DFT results

amorphous Ge47Se28Te25; r²SCAN+rVV10 (remark: a learned potential made the glass); vibrational entropy at 300 K 5.15 k_B per atom; zero-point energy 23.6 meV/atom
orthorhombic Nb₂WSi₆ in C222; PBEsol+DMFT; electronic heat capacity coefficient γ 6.795 mJ/(mol K²)
trigonal CaZn₂Sb₂ in P3̄m1; r²SCAN+rVV10; vibrational entropy (50 K) 31.5 J/(mol K); vibrational entropy (100 K) 83.5 J/(mol K); vibrational entropy (200 K) 157.5 J/(mol K); vibrational entropy (298 K) 204.5 J/(mol K); vibrational entropy (600 K) 290.5 J/(mol K); vibrational entropy (1000 K) 353.5 J/(mol K)
orthorhombic WVC₂ in Amm2; PBEsol+DMFT; electronic heat capacity coefficient γ 10.068 mJ/(mol K²)
MgZn3Se4 in P-43m; r²SCAN, quasi-harmonic to first order, at constant pressure, with the electrons' part, if any; heat capacity at constant pressure at 300 K by r2SCAN 188.8 J/(mol K)
tetragonal Sr₂MgIn₃Ga₄ in P4̄m2; r²SCAN; energy above hull 34 meV/atom; cohesive energy 2.81 eV/atom; states at Fermi level 0.26 per eV per atom; unenhanced Sommerfeld coefficient 6.1 mJ/(mol K²); density 5.56 g/cm³
cubic TiFe₄Ga in F4̄3m; r²SCAN; energy above hull 76 meV/atom; cohesive energy 4.49 eV/atom; states at Fermi level 0.45 per eV per atom; unenhanced Sommerfeld coefficient 6.30 mJ/(mol K²); density 7.39 g/cm³
tetragonal HfTi₂Ga₄ in I4/mmm; r²SCAN; energy above hull 8 meV/atom; cohesive energy 4.40 eV/atom; states at Fermi level 0.61 per eV per atom; unenhanced Sommerfeld coefficient 10.08 mJ/(mol K²); density 8.03 g/cm³; formation energy with spin-orbit coupling -0.525 eV/atom
Y3AlN2 in P63/mmc; r²SCAN; energy above hull 121 meV/atom; cohesive energy 5.61 eV/atom; states at Fermi level 0.34 per eV per atom; unenhanced Sommerfeld coefficient 4.86 mJ/(mol K²); density 4.84 g/cm³
trigonal Ta₄W₂Mo₃ in P3̄m1; PBEsol+DMFT; electronic heat capacity coefficient γ 11.313 mJ/(mol K²)
triclinic Ag₂PoAt in P1̄; r²SCAN+rVV10; energy above hull 64 meV/atom; states at Fermi level 0.06 per eV per atom; unenhanced Sommerfeld coefficient 0.52 mJ/(mol K²); density 8.50 g/cm³; formation energy with spin-orbit coupling 0.035 eV/atom
Y2B4C in Immm; r²SCAN; energy above hull 0.0 meV/atom; cohesive energy 6.45 eV/atom; states at Fermi level 0.22 per eV per atom; unenhanced Sommerfeld coefficient 3.64 mJ/(mol K²); density 4.75 g/cm³
Ti2Fe2Co2InAl in P-4m2; r²SCAN; energy above hull 140 meV/atom; cohesive energy 4.52 eV/atom; states at Fermi level 0.38 per eV per atom; unenhanced Sommerfeld coefficient 7.12 mJ/(mol K²); density 7.21 g/cm³
orthorhombic MoNi₃ in Pmmn; r²SCAN; heat capacity at constant pressure at 300 K 95.6 J/(mol K); specific heat at 300 K 0.351 J/(g K); electrons part of heat capacity 2.0 J/(mol K)
Ni4GaAl3 in P4/mmm; PBEsol+DMFT; electronic heat capacity coefficient γ 8.000 mJ/(mol K²)
orthorhombic CrNbO₄ in Pnc2; a learned potential, harmonic, at constant volume, on a structure that the potential relaxed and DFT didn't; harmonic heat capacity at 298 K by a learned potential 107.4 J/(mol K)